DFT results

r²SCAN gives La3GaC in C2/m a shear elastic modulus of 17.7 GPa, a Young's modulus of elasticity of 45.6 GPa, a Poisson ratio of 0.29, a crystal density of 6.08 g/cm³, a hydrostatic bulk modulus of 31.6 GPa and a universal elastic anisotropy index of 1.8.
r²SCAN+rVV10 gives ordered InAs0.2P0.8 in I-4 a shear elastic modulus of 33 GPa and a Young's modulus of elasticity of 85 GPa.
r²SCAN gives Ti4Cd3B6 in P-6m2 a shear elastic modulus of 107.3 GPa and a Young's modulus of elasticity of 260 GPa.
r²SCAN predicts that LaCu4Al2 in I4/mmm has a shear elastic modulus of 47 GPa and a Young's modulus of elasticity of 123 GPa.
r²SCAN gives PrCoSb2 in P4/nmm a shear elastic modulus of 40.4 GPa, a Young's modulus of elasticity of 102 GPa, a Poisson ratio of 0.27, a crystal density of 7.64 g/cm³, a hydrostatic bulk modulus of 72.5 GPa and a universal elastic anisotropy index of 0.07.
r²SCAN+rVV10 gives indium bismuthide in P4/nmm a shear elastic modulus of 17 GPa and a Young's modulus of elasticity of 44 GPa.
r²SCAN gives Sc3In2Ga in P4/mmm a shear elastic modulus of 40.3 GPa, a Young's modulus of elasticity of 102 GPa, a Poisson ratio of 0.27, a crystal density of 5.71 g/cm³, a hydrostatic bulk modulus of 74.9 GPa and a universal elastic anisotropy index of 1.2.
r²SCAN predicts that Ti2Pd3Cu4 in C2/m has a shear elastic modulus of 62.2 GPa, a Young's modulus of elasticity of 167 GPa, a Poisson ratio of 0.34, a crystal density of 9.13 g/cm³, a hydrostatic bulk modulus of 172 GPa and a universal elastic anisotropy index of 0.93.
r²SCAN gives Ca2Zn5In in Cmcm a shear elastic modulus of 26.6 GPa, a Young's modulus of elasticity of 68.8 GPa, a Poisson ratio of 0.29, a crystal density of 5.28 g/cm³, a hydrostatic bulk modulus of 55.5 GPa and a universal elastic anisotropy index of 0.62.
r²SCAN predicts that Pd2PtAl in I4/mcm has a shear elastic modulus of 58.6 GPa, a Young's modulus of elasticity of 160 GPa, a Poisson ratio of 0.37, a crystal density of 12.4 g/cm³, a hydrostatic bulk modulus of 198 GPa and a universal elastic anisotropy index of 1.1.
r²SCAN gives gadolinium tantalate in P2/c a shear elastic modulus of 74 GPa and a Young's modulus of elasticity of 193 GPa.
r²SCAN gives Ba7Bi3O2 in I4/mmm a shear elastic modulus of 17 GPa and a Young's modulus of elasticity of 44 GPa.